Simulation summary

CrKP₂O₅S₂ in C2 | r²SCAN | absolute difference between majority- and minority-spin VBM energies 0.78 eV | energy of the other spin channel's band edge above the conduction band minimum 0.97 eV
Mo₂Sm₂O₇ in I4₁/a | r²SCAN+U | absolute difference between majority- and minority-spin VBM energies 2.06 eV | energy of the other spin channel's band edge above the conduction band minimum 1.31 eV
NpAg₂BaBr₈ in P1̄ | r²SCAN+U | absolute difference between majority- and minority-spin VBM energies 0.00 eV | energy of the other spin channel's band edge above the conduction band minimum 0.83 eV
MnNi₃Na₄O₈ in C2/m | r²SCAN+U | absolute difference between majority- and minority-spin VBM energies 0.05 eV | energy of the other spin channel's band edge above the conduction band minimum 1.55 eV
PdAgLa₂O₆ in P1̄ | r²SCAN | absolute difference between majority- and minority-spin VBM energies 0.20 eV | energy of the other spin channel's band edge above the conduction band minimum 1.20 eV
TiVIrAl in F-43m | r²SCAN | absolute difference between majority- and minority-spin VBM energies 0.63 eV | energy of the other spin channel's band edge above the conduction band minimum 0.22 eV
Mn₄MgCuO₈ in P1 | r²SCAN+U | absolute difference between majority- and minority-spin VBM energies 0.06 eV | energy of the other spin channel's band edge above the conduction band minimum 0.78 eV
VNaK₂OF₅ in I4mm | r²SCAN+U | absolute difference between majority- and minority-spin VBM energies 2.41 eV | energy of the other spin channel's band edge above the conduction band minimum 0.78 eV
Li2PuF8 in I4/mmm | r²SCAN+U | absolute difference between majority- and minority-spin VBM energies 0.10 eV | energy of the other spin channel's band edge above the conduction band minimum 1.53 eV
UCaNa₂O₄ in P2/m | r²SCAN+U | absolute difference between majority- and minority-spin VBM energies 2.81 eV | energy of the other spin channel's band edge above the conduction band minimum 0.28 eV
AmY₆O₁₂ in R3̄ | r²SCAN | absolute difference between majority- and minority-spin VBM energies 0.21 eV | energy of the other spin channel's band edge above the conduction band minimum 1.55 eV
WF₅ in C2/c | r²SCAN+U+rVV10 | absolute difference between majority- and minority-spin VBM energies 3.17 eV | energy of the other spin channel's band edge above the conduction band minimum 0.46 eV